Simulation summary

Q: What does PET-OMat-S (machine-learned potential) give for tetragonal LiYTe2 (I41/amd)?
A: The elastic constant C44 is 17.80 GPa, the VRH Poisson's ratio is 0.231, the polycrystalline longitudinal sound velocity is 3.563 km/s, the polycrystalline shear wave velocity is 2.108 km/s and the Debye temperature derived from elastic moduli is 226.2 K.

Q: What does PET-OMat-S (machine-learned potential) give for trigonal MnHfSb2 (P-3m1)?
A: The elastic constant C44 is 80.51 GPa, the VRH Poisson's ratio is 0.280, the polycrystalline longitudinal sound velocity is 3.848 km/s, the polycrystalline shear wave velocity is 2.128 km/s and the Debye temperature derived from elastic moduli is 250.8 K.

Q: What does PET-OMat-S (machine-learned potential) give for hexagonal V4ZnAlC2 (P-6m2)?
A: The elastic constant C44 is 113.7 GPa, the VRH Poisson's ratio is 0.220, the polycrystalline longitudinal sound velocity is 7.325 km/s, the polycrystalline shear wave velocity is 4.389 km/s and the Debye temperature derived from elastic moduli is 631.1 K.

Task: estimate the SevenNet-l3i5 (machine-learned potential) result for trigonal Ru3Pt2Ni (P3m1).
Answer: elastic constant C44 59.50 GPa, VRH Poisson's ratio 0.382, polycrystalline longitudinal sound velocity 4.955 km/s, polycrystalline shear wave velocity 2.162 km/s and Debye temperature derived from elastic moduli 299.9 K

Q: What does DFT-PBEsol give for rhombohedral Lu2Mn3Fe (R-3m)?
A: The elastic constant C44 is 52.55 GPa and the maximum atom-resolved spin moment is 1.671 μB.

Task: estimate the DFT-PBEsol result for CsCuF3 (P4/mbm) (remark: doubtful).
Answer: elastic constant C44 24.23 GPa, VRH Poisson's ratio 0.258, polycrystalline longitudinal sound velocity 3.334 km/s, polycrystalline shear wave velocity 1.903 km/s and Debye temperature derived from elastic moduli 248.6 K

Q: What does EAM (force field) give for hexagonal Mg2AgAl (P63/mmc)?
A: The elastic constant C44 is 13.04 GPa, the VRH Poisson's ratio is 0.375, the polycrystalline longitudinal sound velocity is 4.577 km/s, the polycrystalline shear wave velocity is 2.044 km/s and the Debye temperature derived from elastic moduli is 249.0 K.

Q: What does PET-OMAD-S (machine-learned potential) give for tetragonal ordered Nb2.5Ta0.5Sn (P-4m2)?
A: The elastic constant C44 is 41.20 GPa, the VRH Poisson's ratio is 0.351, the polycrystalline longitudinal sound velocity is 4.744 km/s, the polycrystalline shear wave velocity is 2.271 km/s and the Debye temperature derived from elastic moduli is 289.2 K.

Q: What does SevenNet-l3i5 (machine-learned potential) give for Ca2MgGeN (P4/mmm)?
A: The elastic constant C44 is 44.51 GPa, the VRH Poisson's ratio is 0.241, the polycrystalline longitudinal sound velocity is 6.243 km/s, the polycrystalline shear wave velocity is 3.646 km/s and the Debye temperature derived from elastic moduli is 443.9 K.

Q: What does PET-OMAD-S (machine-learned potential) give for rhombohedral ordered BaGa0.5Al0.5 (R3m)?
A: The elastic constant C44 is 32.29 GPa and the VRH Poisson's ratio is 0.050.

Task: estimate the PET-OMat-S (machine-learned potential) result for tetragonal SrLa2Au (P4mm).
Answer: elastic constant C44 17.52 GPa, VRH Poisson's ratio 0.242, polycrystalline longitudinal sound velocity 2.591 km/s, polycrystalline shear wave velocity 1.511 km/s and Debye temperature derived from elastic moduli 153.2 K

Q: What does DFT-PBEsol give for rhombohedral Cd2Zn5S5Te2 (R3m)?
A: The elastic constant C44 is 20.64 GPa, the VRH Poisson's ratio is 0.328, the polycrystalline longitudinal sound velocity is 4.363 km/s, the polycrystalline shear wave velocity is 2.209 km/s and the Debye temperature derived from elastic moduli is 258.6 K.

Q: What does SevenNet-l3i5 (machine-learned potential) give for tetragonal PdRh2Pt (I-4m2)?
A: The elastic constant C44 is 99.48 GPa, the VRH Poisson's ratio is 0.361, the polycrystalline longitudinal sound velocity is 4.817 km/s, the polycrystalline shear wave velocity is 2.244 km/s and the Debye temperature derived from elastic moduli is 305.4 K.

Q: What does PET-OMat-S (machine-learned potential) give for rhombohedral Li2Ni3As (R-3m)?
A: The elastic constant C44 is 50.68 GPa, the VRH Poisson's ratio is 0.286, the polycrystalline longitudinal sound velocity is 5.554 km/s, the polycrystalline shear wave velocity is 3.039 km/s and the Debye temperature derived from elastic moduli is 430.8 K.

Task: estimate the PET-OMAD-S (machine-learned potential) result for rhombohedral ordered In0.5Al0.5Se (R3m).
Answer: elastic constant C44 23.05 GPa, VRH Poisson's ratio 0.281, polycrystalline longitudinal sound velocity 3.887 km/s, polycrystalline shear wave velocity 2.146 km/s and Debye temperature derived from elastic moduli 252.1 K

Task: estimate the DFT-PBEsol result for InGa5AlSb7 (R3m).
Answer: elastic constant C44 25.05 GPa, VRH Poisson's ratio 0.266, empirical-model Hv 4.166 GPa, polycrystalline longitudinal sound velocity 4.003 km/s, polycrystalline shear wave velocity 2.260 km/s and Debye temperature derived from elastic moduli 242.3 K

Q: What does DFT-PBEsol give for TiVW6 (P4/mmm)?
A: The elastic constant C44 is 98.84 GPa, the VRH Poisson's ratio is 0.325, the polycrystalline longitudinal sound velocity is 5.117 km/s, the polycrystalline shear wave velocity is 2.608 km/s and the Debye temperature derived from elastic moduli is 350.9 K.

Q: What does MACE-MPA-0 (machine-learned potential) give for tetragonal CrNi6Sb (P4/mmm)?
A: The elastic constant C44 is 90.02 GPa, the VRH Poisson's ratio is 0.313, the polycrystalline longitudinal sound velocity is 5.590 km/s, the polycrystalline shear wave velocity is 2.917 km/s and the Debye temperature derived from elastic moduli is 423.1 K.

Task: estimate the DFT-PBEsol result for rhombohedral CdHg2Zn2Te5 (R3m).
Answer: elastic constant C44 14.35 GPa, VRH Poisson's ratio 0.333, polycrystalline longitudinal sound velocity 3.138 km/s, polycrystalline shear wave velocity 1.570 km/s and Debye temperature derived from elastic moduli 165.6 K

Task: estimate the DFT-PBEsol result for VMo (Pm-3m).
Answer: elastic constant C44 53.95 GPa, VRH Poisson's ratio 0.358, polycrystalline longitudinal sound velocity 6.299 km/s, polycrystalline shear wave velocity 2.964 km/s and Debye temperature derived from elastic moduli 412.1 K

Task: estimate the PET-OMAD-S (machine-learned potential) result for ZrTa2AlC2 (P63/mmc).
Answer: elastic constant C44 147.9 GPa, VRH Poisson's ratio 0.229, polycrystalline longitudinal sound velocity 5.845 km/s, polycrystalline shear wave velocity 3.467 km/s and Debye temperature derived from elastic moduli 477.2 K

Task: estimate the PET-OMAD-S (machine-learned potential) result for rhombohedral MgGe2 (R-3m).
Answer: elastic constant C44 26.93 GPa, VRH Poisson's ratio 0.277, polycrystalline longitudinal sound velocity 4.511 km/s, polycrystalline shear wave velocity 2.507 km/s and Debye temperature derived from elastic moduli 303.8 K

Task: estimate the PET-OMat-S (machine-learned potential) result for rhombohedral SrY4S5 (R-3m).
Answer: elastic constant C44 63.90 GPa, VRH Poisson's ratio 0.293, polycrystalline longitudinal sound velocity 5.367 km/s, polycrystalline shear wave velocity 2.905 km/s and Debye temperature derived from elastic moduli 343.4 K

Q: What does DFT-r2SCAN give for hexagonal TiZnAl (P63/mmc)?
A: The elastic constant C44 is 100.1 GPa, the VRH Poisson's ratio is 0.199, the polycrystalline longitudinal sound velocity is 6.871 km/s, the polycrystalline shear wave velocity is 4.213 km/s and the Debye temperature derived from elastic moduli is 557.7 K.